First-principles data

Within PET-OMAD-S (machine-learned potential), chalcopyrite CuBSe2 is found to have a mean coefficient of linear thermal expansion at T = 300 K of 7.718 ×10⁻⁶ K⁻¹, an average Grüneisen parameter at 300 K of 1.041, a molar heat capacity at constant pressure and 300 K of 85.56 J/(mol K) and an absolute entropy at 298.15 K of 108.36 J/(mol K). Within r2SCAN, Ni7Ga (P-6m2) is found to have an energy above hull (E_hull) of 45 meV atom⁻¹, a cohesive energy Ec of 4.52 eV atom⁻¹, a DOS(EF) of 1.33 per eV per atom, an unrenormalized Sommerfeld coefficient γ0 of 25.04 mJ/(mol K²) and a theoretical density of 9.22 g/cm³. CsNa2Be6(BO3)5 (C2) was studied in r2SCAN, where its phonon entropy at 50 K equals 41 J/(mol K), its phonon entropy at 100 K equals 113 J/(mol K), its phonon entropy at 200 K equals 264 J/(mol K), its phonon entropy at 298 K equals 403 J/(mol K), its phonon entropy at 600 K equals 757 J/(mol K) and its phonon entropy at 1000 K equals 1079 J/(mol K). Sr3RuO6 (C2/m) (ε = -1.5% along [100], all other strain components zero) was studied in PBEsol+DMFT, where its electronic specific heat coefficient Cel/T equals 62.59 mJ/(mol K²).